DFT results

formula & space group & system & method & result \\
\hline
YScO3 & Pnma & (001) surface, 5.4 Å film & hybrid DFT (HSE06) & average nearest-neighbour interatomic distance 2.060 Å; slab thickness between the outermost nuclei 4.233 Å; minimum atomic pair distance r$_{min}$ 1.991 Å \\
monoclinic copper indium scandium oxide Cu$_{2}$InScO$_{4}$ & C2/m & on the lattice of Cu2InAlO4 & DFT (r2SCAN) & average nearest-neighbour interatomic distance 1.854 Å; average of the 6 shortest interatomic distances from the Sc site 2.054 Å \\
tetragonal yttrium iron germanide YFe$_{2}$Ge$_{2}$ & I4/mmm & (100) slab, 3.9 Å film & DFT (PBEsol) & average nearest-neighbour interatomic distance 2.429 Å; slab thickness between the outermost nuclei 2.859 Å; minimum atomic pair distance r$_{min}$ 2.361 Å \\
tetragonal Hf$_{2}$ZrSiO$_{8}$ & I-42m & on the lattice of Hf2ZrGeO8 & hybrid DFT (HSE06) & average nearest-neighbour interatomic distance 1.891 Å; average of the 4 shortest interatomic distances from the Si site 1.667 Å \\
hexagonal Lu-Ag-Sn compound LuAgSn & P6$_{3}$mc & on the lattice of ScAgSn & DFT (r2SCAN) & average nearest-neighbour interatomic distance 2.804 Å; average of the 14 shortest interatomic distances from the Lu site 3.249 Å \\
Ni2Zn2Ge & P-3m1 & (10-10) surface, 10.2 Å film & DFT (r2SCAN) & average nearest-neighbour interatomic distance 2.378 Å; slab thickness between the outermost nuclei 8.906 Å; minimum atomic pair distance r$_{min}$ 2.257 Å \\
tetragonal DyMn$_{2}$GeSi & I4mm & on the lattice of LaMn2GeSi & DFT (PBEsol) & average nearest-neighbour interatomic distance 2.533 Å; average of the 16 shortest interatomic distances from the Dy site 3.220 Å \\
RuNi8 & I4/mmm & (110) surface, 10.5 Å film & DFT (r2SCAN) & average nearest-neighbour interatomic distance 2.434 Å; slab thickness between the outermost nuclei 8.792 Å; minimum atomic pair distance r$_{min}$ 2.404 Å \\
monoclinic zirconium vanadium tin selenide ZrV$_{2}$SnSe$_{8}$ & C2 & atomically thin sheet, 1 layer & r2SCAN+D3(BJ) & average nearest-neighbour interatomic distance 2.540 Å; height difference Δz between the highest and lowest atoms 3.175 Å; a-axis lattice constant 6.219 Å; b-axis lattice constant 7.364 Å \\
PdGe & Cmcm & on the lattice of PdSb & DFT (r2SCAN) & average nearest-neighbour interatomic distance 2.760 Å; average of the 6 shortest interatomic distances from the Ge site 2.760 Å \\
tetragonal copper phosphide Cu$_{2}$P & P4/nmm & (100) slab, 10.9 Å film & DFT (r2SCAN) & average nearest-neighbour interatomic distance 2.284 Å; slab thickness between the outermost nuclei 9.548 Å; minimum atomic pair distance r$_{min}$ 2.203 Å \\
hexagonal barium lead selenide BaPbSe$_{2}$ & P6$_{3}$/mmc & on the lattice of BaCaSe2 & hybrid DFT (HSE06) & average nearest-neighbour interatomic distance 3.104 Å; average of the 6 shortest interatomic distances from the Pb site 3.069 Å \\
rhombohedral titanium telluride Ti$_{2}$Te$_{3}$ & R-3 & +3% biaxial strain in the (10-10) plane, other dimensions held & DFT (r2SCAN) & average nearest-neighbour interatomic distance 2.788 Å; shortest Ti nearest-neighbour distance 2.777 Å; longest Ti bond length in the first coordination shell 3.127 Å \\
orthorhombic Mg-Pt-Cu compound Mg$_{2}$PtCu & Cmmm & on the lattice of Mg2PtPd & DFT (r2SCAN) & average nearest-neighbour interatomic distance 2.732 Å; average of the 12 shortest interatomic distances from the Cu site 2.825 Å \\
Zn5Se4Te & I-4m2 & +2% biaxial strain in the (100) plane, other dimensions held & hybrid DFT (HSE06) & average nearest-neighbour interatomic distance 2.523 Å; shortest Te nearest-neighbour distance 2.643 Å; longest Te bond length in the first coordination shell 2.654 Å \\
orthorhombic ordered CdS$_{0.75}$Se$_{0.25}$ & Pmn2$_{1}$ & (110) slab, 10.9 Å film & hybrid DFT (HSE06) & average nearest-neighbour interatomic distance 2.505 Å; slab thickness between the outermost nuclei 10.59 Å; minimum atomic pair distance r$_{min}$ 2.424 Å \\